Simulation summary

DFT (r2SCAN) gives hexagonal SrPdPt₃B (strontium palladium platinum boride) (space group P6/mmm, no. 191) (remark: metallic, and in good metals electrons carry most of the heat) a bulk over shear modulus of 2.65, a longitudinal sound speed of 4.26 km/s, a transverse sound speed of 2.14 km/s, a mean sound speed of 2.40 km/s, a Debye temperature of 279 K and a minimum lattice thermal conductivity of 0.73 W/(m K).

DFT (r2SCAN) predicts that orthorhombic NiHf₈Te₆ (nickel hafnium telluride) (space group Pmmn, no. 59) (remark: metallic, and in good metals electrons carry most of the heat) has a bulk over shear modulus of 1.64, a longitudinal sound speed of 3.45 km/s, a transverse sound speed of 2.00 km/s, a mean sound speed of 2.22 km/s, a Debye temperature of 226 K and a minimum lattice thermal conductivity of 0.49 W/(m K).

DFT (r2SCAN) predicts that Y4NiPd3 (space group Pm) (remark: metallic, and in good metals electrons carry most of the heat) has a bulk over shear modulus of 3.31, a longitudinal sound speed of 4.19 km/s, a transverse sound speed of 1.94 km/s, a mean sound speed of 2.19 km/s, a Debye temperature of 233 K and a minimum lattice thermal conductivity of 0.58 W/(m K).

DFT (r2SCAN) predicts that cubic Nb-Zn compound Nb₃Zn (space group Pm3̄n, no. 223) (remark: metallic, and in good metals electrons carry most of the heat) has a bulk over shear modulus of 3.04, a longitudinal sound speed of 5.37 km/s, a transverse sound speed of 2.57 km/s, a mean sound speed of 2.89 km/s, a Debye temperature of 334 K and a minimum lattice thermal conductivity of 0.88 W/(m K).

DFT (r2SCAN) predicts that trigonal ordered Ta₀.₂₅Nb₀.₇₅Zn₂ (space group P3m1, no. 156) (remark: metallic, and in good metals electrons carry most of the heat) has a bulk over shear modulus of 1.66, a longitudinal sound speed of 5.55 km/s, a transverse sound speed of 3.21 km/s, a mean sound speed of 3.57 km/s, a Debye temperature of 433 K and a minimum lattice thermal conductivity of 1.1 W/(m K).

r2SCAN+U gives MnP2O6 (space group C2/c) a bulk over shear modulus of 1.99, a longitudinal sound speed of 6.31 km/s, a transverse sound speed of 3.46 km/s, a mean sound speed of 3.86 km/s, a Debye temperature of 500 K and a minimum lattice thermal conductivity of 1.4 W/(m K).

DFT (r2SCAN) gives tetragonal BaTa₂O₆ (barium tantalum oxide) (space group P4/mmm, no. 123) a bulk over shear modulus of 2.19, a longitudinal sound speed of 6.65 km/s, a transverse sound speed of 3.54 km/s, a mean sound speed of 3.96 km/s, a Debye temperature of 487 K and a minimum lattice thermal conductivity of 1.3 W/(m K).

r2SCAN+rVV10 predicts that monoclinic C₆H₈Be₂F₆N₄ (space group C2/c, no. 15) has a bulk over shear modulus of 2.13, a longitudinal sound speed of 4.63 km/s, a transverse sound speed of 2.49 km/s, a mean sound speed of 2.78 km/s, a Debye temperature of 402 K and a minimum lattice thermal conductivity of 1.3 W/(m K).

r2SCAN+rVV10 predicts that monoclinic SnIrS₃ (tin iridium sulfide) (space group P2₁/m, no. 11) (remark: metallic, and in good metals electrons carry most of the heat) has a bulk over shear modulus of 1.89, a longitudinal sound speed of 3.56 km/s, a transverse sound speed of 1.98 km/s, a mean sound speed of 2.21 km/s, a Debye temperature of 241 K and a minimum lattice thermal conductivity of 0.57 W/(m K).

DFT (r2SCAN) gives CaPd2In (space group Fm-3m) (remark: metallic, and in good metals electrons carry most of the heat) a bulk over shear modulus of 3.73, a longitudinal sound speed of 3.95 km/s, a transverse sound speed of 1.76 km/s, a mean sound speed of 1.98 km/s, a Debye temperature of 221 K and a minimum lattice thermal conductivity of 0.58 W/(m K).

r2SCAN+U gives monoclinic NiAu₂GaO₆ (nickel gold gallium oxide) (space group C2/c, no. 15) a bulk over shear modulus of 2.38, a longitudinal sound speed of 5.20 km/s, a transverse sound speed of 2.70 km/s, a mean sound speed of 3.02 km/s, a Debye temperature of 401 K and a minimum lattice thermal conductivity of 1.2 W/(m K).

DFT (r2SCAN) gives Ta4AlB (space group P4/mcc) (remark: metallic, and in good metals electrons carry most of the heat) a bulk over shear modulus of 1.59, a longitudinal sound speed of 5.36 km/s, a transverse sound speed of 3.14 km/s, a mean sound speed of 3.48 km/s, a Debye temperature of 417 K and a minimum lattice thermal conductivity of 1.1 W/(m K).